First-principles data

crystal  symmetry  theory  result
CsGeI2Br  P4/mmm  r2SCAN meta-GGA  conventional cell volume (Z = 1) 198.3 Å³
Ba2MgB2S6  C2/m, no. 12  GGA-PBEsol  unit cell volume (22 atoms) 480.0 Å³
cobalt sulfarsenide  P21/c, no. 14  PET-OMat-S (machine-learned potential)  unit cell volume (Z = 4) 179.5 Å³
Zn2Pb2GeO8  C2/m, no. 12  GGA-PBEsol  volume of the conventional unit cell (Z = 2) 345.4 Å³
SnGeS2Se2  C2/m, no. 12  rVV10  unit-cell volume 285.3 Å³; number of formula units Z 2
SrNbNO2  I4cm, no. 108  HSE06 hybrid DFT  cell volume (20 atoms) 267.2 Å³; volume per atom 13.36 Å³
ordered Cs0.4Na0.2Li0.4I  C2/m, no. 12  r²SCAN+rVV10  unit-cell volume (20 atoms) 779.6 Å³
ScIBr  P-1, no. 2  r²SCAN+rVV10  volume of the conventional unit cell (Z = 4) 362.8 Å³; volume per atom 30.23 Å³
ZnScInSSe3  P1, no. 1  r2SCAN meta-GGA  volume of the unit cell 189.0 Å³; number of formula units Z 1
TaW2  Fmmm, no. 69  GGA-PBE  volume of the conventional unit cell 199.3 Å³; number of atoms in the cell 12
cubic cesium germanium bromide  -  PET-OMat-S (machine-learned potential)  unit cell volume (5 atoms) 177.2 Å³; volume per atom 35.45 Å³
AuIn2  R-3m, no. 166  r2SCAN meta-GGA  cell volume V (hexagonal axes) 440.3 Å³; number of formula units Z 6; volume per atom 24.46 Å³
Hf2NbB6  P6/mmm, no. 191  PET-MAD-S 1.6 (machine-learned potential)  cell volume V (9 atoms) 86.96 Å³
Re3S5Te  Cm, no. 8  r²SCAN+D3(BJ)  unit cell volume (18 atoms) 339.2 Å³
gallium  Cmcm, no. 63  r2SCAN meta-GGA  volume of the unit cell 72.40 Å³; number of atoms in the cell 4
BiMgO2Br  P4mm, no. 99  optB86b-vdW  unit cell volume (5 atoms) 96.25 Å³
UNiSb2  P4/nmm, no. 129  r2SCAN meta-GGA  conventional cell volume (8 atoms) 178.8 Å³
MgAg2TiSe4  I-4, no. 82  HSE06 hybrid DFT  unit cell volume 419.7 Å³; number of formula units Z 2
Cd2SbNbAs4  Pmm2, no. 25  r2SCAN meta-GGA  cell volume V 226.7 Å³; number of formula units Z 1
anti-ReO3-type sodium nitride  -  r2SCAN meta-GGA  cell volume 104.4 Å³; number of atoms in the cell 4; volume per atom 26.10 Å³
HfZrSnO6  P21/c, no. 14  r²SCAN+rVV10  unit-cell volume 419.0 Å³; number of atoms in the cell 36
Ca3CoMnO6  C2/c  r²SCAN+U  volume of the unit cell 506.9 Å³; number of atoms in the cell 44
HfV3O8  Cm, no. 8  PET-OMat-S (machine-learned potential)  conventional cell volume (Z = 2) 306.5 Å³
Rb2LiWBr6  P-6m2, no. 187  r2SCAN meta-GGA  cell volume V (Z = 2) 625.2 Å³